Calculated properties

compound & symmetry & method & result \\
\hline
hexagonal ScMn$_6$Sn$_2$Ge$_4$ & No. 191 & r²SCAN & magnitude of the Mn quadrupole coupling constant 43.2 MHz; highest-frequency Mn NQR line 12.4 MHz; V$_{zz}$ at the Sn nucleus -23.4 ×10²¹ V/m²; (V$_{xx}$ − V$_{yy}$)/V$_{zz}$ at the Sn site 0.00 \\
monoclinic C$_{19}$H$_{10}$ClNO$_4$ & No. 9 & r²SCAN+rVV10 & magnitude of the Cl quadrupole coupling constant 69.6 MHz; highest-frequency Cl NQR line 35.0 MHz \\
orthorhombic ScVF$_7$ & No. 63 & r²SCAN+U & magnitude of the V quadrupole coupling constant 6.00 MHz; highest-frequency V NQR line 1.29 MHz \\
tetragonal YRhIr$_2$B & No. 123 & r²SCAN & magnitude of the B quadrupole coupling constant 0.373 MHz; highest-frequency B NQR line 0.187 MHz \\
rhombohedral Tl$_2$AtBr & No. 166 & r²SCAN+rVV10 & magnitude of the Br quadrupole coupling constant 18.9 MHz; highest-frequency Br NQR line 9.45 MHz \\
tetragonal KLi$_2$PS$_4$ & No. 121 & r²SCAN & magnitude of the Li quadrupole coupling constant 0.133 MHz; highest-frequency Li NQR line 0.067 MHz; V$_{zz}$ at the P nucleus 0.054 ×10²¹ V/m²; (V$_{xx}$ − V$_{yy}$)/V$_{zz}$ at the P site 0.00; V$_{zz}$ at the S nucleus 19.6 ×10²¹ V/m²; (V$_{xx}$ − V$_{yy}$)/V$_{zz}$ at the S site 0.12 \\
orthorhombic ZrTa$_3$Ni$_2$ & No. 42 & r²SCAN & magnitude of the Ni quadrupole coupling constant 11.4 MHz; highest-frequency Ni NQR line 5.78 MHz \\
orthorhombic K$_2$SrCu(NO$_2$)$_6$ & No. 69 & r²SCAN+U & magnitude of the Sr quadrupole coupling constant 19.2 MHz; highest-frequency Sr NQR line 3.19 MHz; V$_{zz}$ at the Cu nucleus -16.2 ×10²¹ V/m²; (V$_{xx}$ − V$_{yy}$)/V$_{zz}$ at the Cu site 0.12; magnitude of the Cu quadrupole coupling constant 86.1 MHz; highest-frequency Cu NQR line 43.2 MHz \\
orthorhombic CaZnSiO$_4$ & No. 63 & r²SCAN & magnitude of the Zn quadrupole coupling constant 22.6 MHz; highest-frequency Zn NQR line 6.17 MHz; V$_{zz}$ at the Si nucleus 1.07 ×10²¹ V/m²; (V$_{xx}$ − V$_{yy}$)/V$_{zz}$ at the Si site 0.91 \\
CrSO4·3H2O & Cc & r²SCAN+U & magnitude of the S quadrupole coupling constant 2.69 MHz; highest-frequency S NQR line 1.35 MHz \\
tetragonal Ca$_2$Pd$_5$Bi & No. 107 & r²SCAN & magnitude of the Bi quadrupole coupling constant 301 MHz; highest-frequency Bi NQR line 50.2 MHz \\
tetragonal LuNiBC & No. 129 & r²SCAN & magnitude of the Ni quadrupole coupling constant 16.5 MHz; highest-frequency Ni NQR line 8.25 MHz; V$_{zz}$ at the B nucleus -1.61 ×10²¹ V/m²; (V$_{xx}$ − V$_{yy}$)/V$_{zz}$ at the B site 0.00; magnitude of the B quadrupole coupling constant 1.58 MHz; highest-frequency B NQR line 0.791 MHz \\
Sr2CaPd2 & P4/mbm & r²SCAN & magnitude of the Ca quadrupole coupling constant 2.08 MHz; highest-frequency Ca NQR line 0.446 MHz; V$_{zz}$ at the Pd nucleus -6.77 ×10²¹ V/m²; (V$_{xx}$ − V$_{yy}$)/V$_{zz}$ at the Pd site 0.03; magnitude of the Pd quadrupole coupling constant 108 MHz; highest-frequency Pd NQR line 32.4 MHz \\
rhombohedral Y$_4$MgRu$_2$Zn & No. 166 & r²SCAN & magnitude of the Ru quadrupole coupling constant 6.24 MHz; highest-frequency Ru NQR line 1.87 MHz; V$_{zz}$ at the Zn nucleus 0.61 ×10²¹ V/m²; (V$_{xx}$ − V$_{yy}$)/V$_{zz}$ at the Zn site 0.00; magnitude of the Zn quadrupole coupling constant 1.81 MHz; highest-frequency Zn NQR line 0.543 MHz \\
orthorhombic Sr$_2$MnPt$_2$ & No. 71 & r²SCAN & magnitude of the Mn quadrupole coupling constant 65.4 MHz; highest-frequency Mn NQR line 17.6 MHz \\
hexagonal MgPtZn & No. 189 & r²SCAN & magnitude of the Zn quadrupole coupling constant 8.36 MHz; highest-frequency Zn NQR line 2.49 MHz \\
tetragonal LaTa$_2$Ru$_2$ & No. 139 & r²SCAN & magnitude of the Ta quadrupole coupling constant 2024 MHz; highest-frequency Ta NQR line 434 MHz; V$_{zz}$ at the Ru nucleus -9.41 ×10²¹ V/m²; (V$_{xx}$ − V$_{yy}$)/V$_{zz}$ at the Ru site 0.00; magnitude of the Ru quadrupole coupling constant 105 MHz; highest-frequency Ru NQR line 31.4 MHz \\
SmNiAs & P-6m2 & r²SCAN & magnitude of the As quadrupole coupling constant 22.9 MHz; highest-frequency As NQR line 11.4 MHz \\
orthorhombic Mg$_2$MnO$_4$ & No. 65 & r²SCAN+U & magnitude of the Mn quadrupole coupling constant 20.2 MHz; highest-frequency Mn NQR line 5.36 MHz \\
CsPbBr2Cl & Cmcm & r²SCAN+rVV10 & magnitude of the Cl quadrupole coupling constant 16.1 MHz; highest-frequency Cl NQR line 8.27 MHz \\
RbKV2Cl8 & R-3 & r²SCAN+U+rVV10 & magnitude of the K quadrupole coupling constant 0.254 MHz; highest-frequency K NQR line 0.127 MHz; V$_{zz}$ at the V nucleus 0.128 ×10²¹ V/m²; (V$_{xx}$ − V$_{yy}$)/V$_{zz}$ at the V site 0.00; magnitude of the V quadrupole coupling constant 0.161 MHz; highest-frequency V NQR line 0.035 MHz \\
tetragonal Ba$_2$AgCuS$_2$F$_2$ & No. 115 & r²SCAN & magnitude of the S quadrupole coupling constant 1.63 MHz; highest-frequency S NQR line 0.872 MHz \\
SrCaFe2As2F2 & P4mm & r²SCAN & magnitude of the Ca quadrupole coupling constant 0.873 MHz; highest-frequency Ca NQR line 0.187 MHz; V$_{zz}$ at the Fe nucleus -2.43 ×10²¹ V/m²; (V$_{xx}$ − V$_{yy}$)/V$_{zz}$ at the Fe site 0.57; V$_{zz}$ at the F nucleus -1.63 ×10²¹ V/m²; (V$_{xx}$ − V$_{yy}$)/V$_{zz}$ at the F site 0.10 \\
Ti6Ge2Sb & P-62m & r²SCAN & magnitude of the Sb quadrupole coupling constant 85.4 MHz; highest-frequency Sb NQR line 25.6 MHz \\